Simulation summary

When Ag2ZnSiTe4 (I-42m) is calculated with r²SCAN + spin-orbit coupling (remark: The undoped crystal's own electrons and holes change the coefficient by 10 μV/K or more up to 10¹⁸ per cm³ at 600 K and up to 10¹⁹ at 900 K, and the second set's often at heavier doping and lower temperature too. Those values, of which some even have their sign reversed, hang on the gap, and on giving electrons and holes the same relaxation time. r2SCAN usually makes a gap too narrow. HSE06 gives these bands a gap of 0.75 eV), the conductivity-to-relaxation-time ratio (undoped, a direction, 300 K) is 0.0012 ×10¹⁸ per Ω m s, the conductivity-to-relaxation-time ratio (undoped, a direction, 600 K) is 0.093 ×10¹⁸ per Ω m s, the conductivity-to-relaxation-time ratio (undoped, a direction, 900 K) is 0.60 ×10¹⁸ per Ω m s, the intrinsic σ/τ along c at 300 K is 0.00075 ×10¹⁸ per Ω m s, the intrinsic σ/τ along c at 600 K is 0.065 ×10¹⁸ per Ω m s and the intrinsic σ/τ along c at 900 K is 0.42 ×10¹⁸ per Ω m s.

We ran SevenNet-0 (machine-learned potential) on LuScNb2O8 (P2) and found that its mean atomic volume is 12.4 Å³/atom.

We ran r²SCAN+rVV10 on C10H10Br2Cl4CuN2 (C2/c) and found that its energy above hull (E_hull) is 221 meV/atom, its E_coh is 4.42 eV atom⁻¹ and its ρ_calc is 2.13 g/cm³.

When La2Rh4GaGe3 (P-4m2) is calculated with r²SCAN, the ρ (I ∥ a) at 300 K is 57 μΩ-cm and the c-axis resistivity at 300 K is 230 μΩ-cm.

When SrNi3Ga2 (P6/mmm) is calculated with r²SCAN, the magnetization M is 0.00 μ_B/atom.

When Ca(AsF6)2 (P-4m2) is calculated with HSE06, the calculated bandgap in the monolayer limit is 8.30 eV.

When V5C2 (C2/c) is calculated with r²SCAN, the real relative permittivity (n² − k²) at 633 nm is 2.0 and the imaginary part of the dielectric constant at a wavelength of 633 nm is 27.

We ran r²SCAN on Au2Pd3In (P-6m2) and found that its mean atomic volume is 17.1 Å³/atom.

We ran r²SCAN+rVV10 on C18H12N2S2 (C2) and found that its magnitude of C_Q(S) is 33.7 MHz and its highest S NQR frequency is 17.4 MHz.

When Sc2ZnGa3 (Fmmm) is calculated with r²SCAN, the color coordinate L* is 77, the a* (CIELAB colour) is 2, the CIELAB yellow-blue coordinate b* is 1 and the C*_ab is 2.

We ran r²SCAN on GaBAs2 (P-4m2) (at 12 GPa) (remark: without LO-TO splitting) and found that its highest optical phonon frequency at Γ is 674 cm-1.

We ran r²SCAN on NbAl (Cmmm) and found that its ρ_calc is 5.97 g/cm³, its ΔE vs. competing phases is 49 meV/atom, its E_coh is 5.36 eV atom⁻¹ and its density of states at the Fermi level is 0.41 per eV per atom.

We ran r²SCAN on Li13Ni6Ge5O21F3 (Cm) and found that its ρ_calc is 4.83 g/cm³, its ΔE vs. competing phases is 18 meV/atom and its E_coh is 4.71 eV atom⁻¹.

When amorphous Zr81Ba19 oxide is calculated with r²SCAN (remark: a learned potential made the glass), the ε_s is 22.535.

When HfZrMoAu (P4mm) is calculated with r²SCAN, the interband imaginary permittivity ε″ at 0.5 eV is 64, the interband imaginary permittivity ε″ at 0.75 eV is 44, the interband imaginary permittivity ε″ at 1 eV is 26, the interband imaginary permittivity ε″ at 1.25 eV is 25, the interband imaginary permittivity ε″ at 1.5 eV is 20 and the interband imaginary permittivity ε″ at 2 eV is 19.

When Li on Zn's site in CuZn2ScO4 (P-3m1) is calculated with the study of a defect (r²SCAN+rVV10, against HSE06's band edges), the impurity formation energy for a Fermi level at the center of the band gap is -0.06 eV.